| Compound | Symmetry | Theory | Average Bader volume of Cu [Å^3] | Average Bader volume of Au [Å^3] | Average Bader volume of Ga [Å^3] |
|---|---|---|---|---|---|
| Cu6Au2Ga | C2/m | r²SCAN | 12.0 | 19.1 | 12.6 |